Task: estimate the HSE06 + spin-orbit coupling result for electrons in Ba6PtS5 [C2/m].
Answer: largest ratio of power factor to scattering time at 300 K 14 ×10¹⁰ W/(m K² s), largest ratio of power factor to scattering time at 600 K 14 ×10¹⁰ W/(m K² s) and largest ratio of power factor to scattering time at 900 K 14 ×10¹⁰ W/(m K² s)

Q: What does r²SCAN give for GeF3 [P42/mcm]?
A: The electron effective mass m_n* (density of states) is 1.0 m_0, the N_C (300 K) is 2.6e+19 per cm³, the ΔE to next CB is 0.82 eV, the valence-band hole effective mass is 1.1 m_0, the hole density-of-states effective mass is 1.9 m_0 and the effective density of states in the valence band at 300 K is 6.6e+19 per cm³.

Task: estimate the HSE06 + spin-orbit coupling result for hole transport in ZnHg₂S₃ [P3m1].
Answer: thermopower S with 1e+18 carriers/cm³ at 300 K 549 μV K⁻¹, thermopower S with 1e+19 carriers/cm³ at 300 K 352 μV K⁻¹, thermopower S with 1e+20 carriers/cm³ at 300 K 166 μV K⁻¹ and thermopower S with 1e+21 carriers/cm³ at 300 K 38 μV K⁻¹

Task: estimate the r²SCAN result for ZnRh₂Ni [I4̄m2].
Answer: ΔH_f -0.15 eV/atom

Task: estimate the r²SCAN result for Ca₂Li₂Si₅O₁₃ [P1̄].
Answer: largest principal value of the r2SCAN BTE lattice thermal conductivity tensor at 300 K 2.48 W/mK

Task: estimate the r²SCAN+rVV10 result for GaCdSbSe [Pca2₁].
Answer: density 5.61 g/cc, decomposition energy ΔE_d (compound minus competing phases) 27 meV/atom and energy of cohesion 2.90 eV/atom

Task: estimate the r²SCAN+rVV10 result for Hf₃Te₂(001)/TlF(100) (remark: this method failed a lab check: work of separation).
Answer: work of separation (WoS) 0.39 J m⁻²

Task: estimate the r²SCAN result for Pd₁₇CdTe₁₂ [Amm2].
Answer: lattice parameter a 7.983 Å, cell parameter along the b axis 11.82 Å and unit-cell edge length c 12.83 Å

Task: estimate the r²SCAN with HSE06 band edges result for Ni_Bi in Bi₂O₆S [C2/c] (remark: further charges may be stable).
Answer: unpaired-electron count n_unp at a net charge of +1 2, unpaired-electron count n_unp at a net charge of 0 1, unpaired-electron count n_unp at a net charge of -1 2, unpaired-electron count n_unp at a net charge of -2 1 and unpaired-electron count n_unp at a net charge of -3 0.00

Task: estimate the r²SCAN result for HfSc₂YAs₄ [P2/m].
Answer: density of states at the Fermi energy 0.22 per eV per atom

Q: What does r²SCAN+rVV10 give for P63/mmc Zn(0001) on P63/mmc Hf(0001)?
A: The work of separation (WoS) is 2.97 J m⁻², the minimum interfacial distance is 2.69 Å and the work function difference (Zn minus Hf) is -0.32 eV.

Task: estimate the r²SCAN+rVV10 result for C21H14NOP [P21].
Answer: hole effective mass along [010] 5.9 m_0, hole effective mass perpendicular to the bc plane 9.5 m_0 and hole effective mass along c 13 m_0

Task: estimate the r²SCAN+rVV10 result for ReCs₂I₆ [Fm3̄m].
Answer: unsigned on-site spin magnetic moment (Re, w/ SOC) 2.06 μB

Task: estimate the HSE06 + spin-orbit coupling result for electrons in CrO2F2 [P21/c] (remark: The electrons are so heavy that they may hop rather than move in bands, which the calculation assumes).
Answer: thermopower S with 1e+18 carriers/cm³ at 300 K -782 μV K⁻¹, thermopower S with 1e+19 carriers/cm³ at 300 K -584 μV K⁻¹, thermopower S with 1e+20 carriers/cm³ at 300 K -386 μV K⁻¹ and thermopower S with 1e+21 carriers/cm³ at 300 K -188 μV K⁻¹

Q: What does rVV10 give for In substituting for Sn (site 2 of 4) in TaSn4S6Se4 [P3m1] (1 in 12)?
A: The DOS within ~0.4 eV of E_F is 0.440 states/eV per atom.

Q: What does r²SCAN+rVV10 give for ZnSe(110)/PbSe(100)?
A: The work of separation (WoS) is 0.303 J m⁻², the minimum interfacial distance is 2.50 Å and the interface dipole potential is 0.570 eV.

Q: What does r²SCAN give for InIrLa₂ [P4/mmm]?
A: The average partial charge on lanthanum by Bader partitioning is 1.33 e, the average partial charge on iridium by Bader partitioning is -1.71 e and the average partial charge on indium by Bader partitioning is -0.95 e.

Task: estimate the r²SCAN result for SnNb₃Ta₄ [P4/mmm].
Answer: bulk modulus B 181 GPa

Task: estimate the r²SCAN result for Sc₃AsO₇ [C222₁].
Answer: static k value 21.2

Task: estimate the r²SCAN result for SnRu₂Sc₃Cs [I4/mmm] (NM calculation).
Answer: mean atomic volume 29.8 Å3/atom

Task: estimate the r²SCAN+rVV10 result for Ca3InAs3 [Pnma].
Answer: hole effective mass along [010] 0.41 m_0, hole effective mass along c 0.46 m_0 and m*_h,a 0.80 m_0

Q: What does r²SCAN give for AgNaSe [P4/nmm]?
A: The energy above the convex hull is 0.0 meV/atom, the energy of cohesion is 2.90 eV/atom and the density is 5.36 g/cc.

Task: estimate the r²SCAN with HSE06's shift result for germanium-antimony-selenium-sulfur glass (6 at.% Ge, 9 at.% Sb, 6 at.% Se and 79 at.% S) (remark: a learned potential made the glass).
Answer: index of refraction at 1550 nm 2.316

Q: What does r²SCAN give for AlGa₂N₂P [Cm]?
A: The lowest q = 0 optical phonon frequency ν_opt (minus sign if imaginary) is 137.1 cm⁻¹.